1. baddeleyite-type HfO2, Sr_Hf-F_O complex: HSE06 (remark: the host may rearrange around F_O–Sr_Hf(+2); a lower state of F_O–Sr_Hf(+2) may be missing; shallow levels aren't counted) maximum stable charge 2 e
2. wurtzite GaN [No. 186], Zn_Ga-As_N complex: HSE06 (remark: As_N–Zn_Ga(+3) can rearrange into a lower defect; As_N–Zn_Ga can rearrange into a lower defect; shallow levels aren't counted) maximum stable charge 3 e
3. bixbyite In2O3 [Ia-3], C on O's site next to F on O's site: HSE06 (remark: C_O–F_O(+7) may not be converged; shallow levels aren't counted) maximum stable charge 7 e
4. cubic BAs [No. 216], V_B-V_As complex: HSE06 (remark: v_As–v_B can rearrange into a lower defect; shallow levels aren't counted) maximum stable charge 1 e, most negative thermodynamically stable charge state -3 e
5. diamond-cubic Ge [No. 227], S_Ge-Ga_Ge complex: HSE06 (remark: shallow levels aren't counted) maximum stable charge 1 e, most negative thermodynamically stable charge state -1 e
6. monoclinic ZrO2, La_Zr-F_O complex: HSE06 (remark: the host may rearrange around F_O–La_Zr(+2); shallow levels aren't counted) maximum stable charge 2 e
7. 4H-SiC [P63mc], vanadium (V, which isn't a vacancy) on Si's site: HSE06 (remark: shallow levels aren't counted) maximum stable charge 1 e, most negative thermodynamically stable charge state -1 e
8. cubic diamond (C), Mg_C-Be_C complex: HSE06 (remark: shallow levels aren't counted) maximum stable charge 1 e, most negative thermodynamically stable charge state -2 e
9. α-quartz SiO2 [P3221], Al on Si's site next to F on O's site: HSE06 (remark: shallow levels aren't counted) maximum stable charge 1 e, most negative thermodynamically stable charge state -2 e
10. cubic Y2O3 [Ia-3], Ca on Y's site next to interstitial H: HSE06 (remark: shallow levels aren't counted) maximum stable charge 1 e, most negative thermodynamically stable charge state -2 e
11. ZrHfO4 [No. 7], W_Hf-La_Zr complex, an ordered alloy: HSE06 (remark: shallow levels aren't counted) maximum stable charge 2 e
12. cubic AlAs, H_i center: HSE06 (remark: shallow levels aren't counted) maximum stable charge 1 e, most negative thermodynamically stable charge state -1 e
13. 2H-AlN, Zr_Al-B_Al complex: HSE06 (remark: shallow levels aren't counted) maximum stable charge 2 e